{"formula": "orthorhombic molybdic oxide", "sg": "Ama2, orthorhombic", "case": "element: Mo", "xc": "r2SCAN+U", "V_zz(Mo) [10²¹ V/m²]": 6.68, "Mo quadrupolar asymmetry parameter η_Q": 0.58, "quadrupole coupling of ⁹⁵Mo [MHz]": 3.56, "frequency of ⁹⁵Mo's highest NQR line [MHz]": 1.01}